Computed values

Formula & Space group & Theory & Result \\
\hline
Ag5SeO6 & C2/m & DFT-r2SCAN & plasma frequency 1.73 eV; rms Fermi velocity 2.42 ×10⁵ m/s; resistivity times mean free path 42.5 ×10⁻¹⁶ Ω m²; lowest plasma frequency 0.59 eV; highest plasma frequency 2.71 eV; resistivity times mean free path along best axis 18.0 ×10⁻¹⁶ Ω m² \\
PaZr4S8 & R-3m & DFT-r2SCAN & sizes of spin moments (with spin-orbit coupling, Pa) 0.17 μB; net spin moment (with spin-orbit coupling) 0.36 μB per formula unit \\
Nb-Mo-Ag-Al compound NbMoAg₂Al₄ & P-4m2, #115 & DFT-r2SCAN & density of states within about 0.2 eV of the Fermi level 0.562 states/eV per atom \\
trigonal Hg$_{2}$MnBr$_{6}$ & #162 & r2SCAN+rVV10 & volume 28 Å³/atom \\
tetragonal SrRuIrGa$_{2}$ & #119 & DFT-r2SCAN & colour CIELAB (L*) 73; colour CIELAB (a*) 1; colour CIELAB (b*) 1; colour CIELAB (C*) 1 \\
InO(OH) & Pmn21 & DFT-r2SCAN & powder d 1.58 pm/V; largest d with pump and harmonic polarised alike 2.48 pm/V; Miller ratio 0.068 pm/V \\
orthorhombic BaMgSe$_{2}$ & #63 & DFT-PBEsol & lowest optical phonon at the zone centre (negative if imaginary) -40.38 cm⁻¹; mean electronic relative permittivity 5.600; long-wavelength refractive index (mean over directions) 2.366 \\
tetragonal CaNi$_{2}$SiP & #107 & DFT-r2SCAN & unscreened plasma energy of free electrons 4.46 eV; least unscreened plasma energy over polarisations 4.20 eV; lowest plasmon 2.14 eV; width of clear window above plasmon 0.00 eV; plasmonic quality −ε1/ε2 at 633 nm 0.08; sunlight absorbed by an opaque piece 46 % \\